{"compound": "ZnHgSSe", "space_group": "Cc", "method": "r2SCAN+D3(BJ)", "unit cell volume [Å³]": 379.6, "number of formula units Z": 4, "volume per atom [Å³]": 23.72}
{"compound": "Si2SnGeO8", "space_group": "Cmm2", "method": "MACE-MPA-0 (machine-learned potential)", "unit cell volume [Å³]": 228.5, "number of formula units Z": 2, "volume per atom [Å³]": 9.521}
{"compound": "TiFe", "space_group": "Pm-3m", "method": "rev-vdW-DF2", "unit cell volume (2 atoms) [Å³]": 25.22}
{"compound": "Sr4Se2BrCl3", "space_group": "Cm", "method": "DFT-r2SCAN", "unit cell volume [Å³]": 629.7, "number of formula units Z": 2, "volume per atom [Å³]": 31.49}
{"compound": "GeBi2I2", "space_group": "R-3m", "method": "PBE+D3(BJ)", "unit cell volume (hexagonal axes) [Å³]": 502.8, "number of formula units Z": 3}
{"compound": "CsLiCd3O4", "space_group": "Cm", "method": "DFT (LDA)", "unit cell volume (18 atoms) [Å³]": 273.8}
{"compound": "Hf4Al3", "space_group": "P6/mmm", "method": "PET-OMat-S (machine-learned potential)", "unit cell volume (7 atoms) [Å³]": 134.2, "volume per atom [Å³]": 19.17}
{"compound": "La2CuAu3Sn4", "space_group": "P-4m2", "method": "DFT-PBEsol", "unit cell volume (Z = 1) [Å³]": 232.0}
{"compound": "Ag2ZnSnSTe3", "space_group": "Cm", "method": "DFT-r2SCAN", "unit cell volume [Å³]": 473.5, "number of atoms in the cell": 16, "volume per atom [Å³]": 29.60}
{"compound": "BaPbBeO4", "space_group": "Pnma", "method": "DFT-r2SCAN", "unit cell volume [Å³]": 412.2, "number of formula units Z": 4}
{"compound": "Ca2CuO2Cl", "space_group": "R-3m", "method": "optB86b-vdW", "unit cell volume (hexagonal axes, Z = 3) [Å³]": 322.6}
{"compound": "Y4Te3Se", "space_group": "Cmmm", "method": "r2SCAN+rVV10", "unit cell volume (16 atoms) [Å³]": 443.5, "volume per atom [Å³]": 27.72}
{"compound": "Sr2RuH6", "space_group": "Fm-3m", "method": "DFT-HSE06", "unit cell volume [Å³]": 435.5, "number of formula units Z": 4, "volume per atom [Å³]": 12.10}
{"compound": "yttrium niobate (YNbO4)", "space_group": "P2/c", "method": "DFT-PBEsol", "unit cell volume (Z = 2) [Å³]": 144.3}
{"compound": "In3AlP4", "space_group": "Cm", "method": "MACE-MPA-0 (machine-learned potential)", "unit cell volume [Å³]": 400.7, "number of atoms in the cell": 16}
{"compound": "half-Heusler MnNiSb", "space_group": "F-43m", "method": "r2SCAN+D4", "unit cell volume (12 atoms) [Å³]": 202.2, "volume per atom [Å³]": 16.85}
{"compound": "Sr2AlSbO6", "space_group": "I4/m", "method": "DFT-HSE06", "unit cell volume (20 atoms) [Å³]": 233.6}
{"compound": "Ce3CCl5", "space_group": "C2/c", "method": "r2SCAN+U", "unit cell volume (72 atoms) [Å³]": 1931, "volume per atom [Å³]": 26.82}
{"compound": "CuMgInTe3", "space_group": "Cm", "method": "DFT-r2SCAN", "unit cell volume [Å³]": 377.5, "number of atoms in the cell": 12, "volume per atom [Å³]": 31.46}
{"compound": "Rb3PuF6", "space_group": "C2", "method": "DFT-r2SCAN", "unit cell volume [Å³]": 438.6, "number of atoms in the cell": 20}
{"compound": "TlV4Se5S3", "space_group": "Cm", "method": "DFT-r2SCAN", "unit cell volume [Å³]": 641.9, "number of atoms in the cell": 26}
{"compound": "VNiSi2", "space_group": "Pbam", "method": "DFT-r2SCAN", "unit cell volume [Å³]": 580.3, "number of atoms in the cell": 48}
{"compound": "RbLiH2Cl4", "space_group": "I222", "method": "PET-MAD-S 1.6 (machine-learned potential)", "unit cell volume [Å³]": 369.5, "number of formula units Z": 2}
{"compound": "KLaTi2O6", "space_group": "Fm-3m", "method": "PET-MAD-S 1.6 (machine-learned potential)", "unit cell volume [Å³]": 472.9, "number of formula units Z": 4}
{"compound": "TiV2S3Se3", "space_group": "P3m1", "method": "rVV10", "unit cell volume [Å³]": 179.7, "number of atoms in the cell": 9}
{"compound": "GaAlBiSb", "space_group": "R3m", "method": "r2SCAN+rVV10", "unit cell volume (hexagonal axes, Z = 3) [Å³]": 362.3, "volume per atom [Å³]": 30.19}
{"compound": "Nb3Te2", "space_group": "I4/mmm", "method": "r2SCAN+rVV10", "unit cell volume (Z = 2) [Å³]": 225.5, "volume per atom [Å³]": 22.55}
{"compound": "Cd3Hg2STe4", "space_group": "R3m", "method": "DFT-r2SCAN", "unit cell volume (hexagonal axes) [Å³]": 998.1, "number of atoms in the cell": 30}
{"compound": "La2ScAg", "space_group": "I4/mmm", "method": "DFT-r2SCAN", "unit cell volume [Å³]": 456.6, "number of atoms in the cell": 16}
{"compound": "BaCaSn2Te2O12", "space_group": "P312", "method": "DFT-r2SCAN", "unit cell volume [Å³]": 526.7, "number of formula units Z": 2}
{"compound": "HfWTi2Si4", "space_group": "Pmm2", "method": "DFT-r2SCAN", "unit cell volume (8 atoms) [Å³]": 123.5}
{"compound": "KFe3SiO7", "space_group": "P3", "method": "DFT-r2SCAN", "unit cell volume (12 atoms) [Å³]": 149.6}